Compound	Space group	System	Theory	Result	experiment
Ni3 Si2 Te4	#164	spin-paired calculation	r²SCAN+rVV10	D_calc 6.94 g/cm3; cohesive energy 4.09 eV/atom; density of states at the Fermi level 0.535 per eV per atom	-
Br7 Mn2 W1	#3	-	r²SCAN+U+rVV10	D_calc 4.38 g/cm3; E_compound − E_competing phases 35 meV atom⁻¹	-
LaCuGa3	I4mm	-	DFT (r2SCAN)	D_calc 7.17 g/cm3; E_compound − E_competing phases -44 meV atom⁻¹; cohesive energy 3.88 eV/atom; density of states at the Fermi level 0.31 per eV per atom	-
Ir2 Mn5 N1 Pt1	#123	-	DFT (r2SCAN)	D_calc 12.35 g/cm3; cohesive energy 5.04 eV/atom; density of states at the Fermi level 0.545 per eV per atom	-
KBF4	P3121	-	DFT (r2SCAN)	D_calc 2.29 g/cm3; cohesive energy 4.99 eV/atom	KBF4 (avogadrite, Pnma): density 2.5 g/cm³
Ba2 Mn1 O6 Pu1	#225	-	r²SCAN+U	D_calc 7.58 g/cm3; E_compound − E_competing phases 19 meV atom⁻¹	-
CaBi2Br2	R-3m	-	r²SCAN+rVV10	D_calc 5.73 g/cm3; E_compound − E_competing phases 47 meV atom⁻¹; cohesive energy 3.38 eV/atom	-
Li4P2Se6	C2/m	-	r²SCAN+D4	D_calc 3.66 g/cm3	-
TaTi3C4	Pm-3m	-	DFT (PBEsol)	D_calc 7.580 g/cm3; mean NN distance 2.169 Å; unit-cell edge length a 4.338 Å; average distance from Ta to its 6 nearest neighbors 2.169 Å; average distance from Ti to its 6 nearest neighbors 2.169 Å	-
Cu1 P3 Si2	#9	-	DFT (r2SCAN)	D_calc 3.30 g/cm3; E_compound − E_competing phases -100 meV atom⁻¹; cohesive energy 4.17 eV/atom	-
Ge1 La1 Rh1	#198	-	DFT (r2SCAN)	D_calc 7.66 g/cm3; cohesive energy 5.38 eV/atom; density of states at the Fermi level 0.29 per eV per atom	-
Au2 F15 Sc3	#65	-	r²SCAN+rVV10	D_calc 4.39 g/cm3; E_compound − E_competing phases 36 meV atom⁻¹; cohesive energy 4.67 eV/atom	-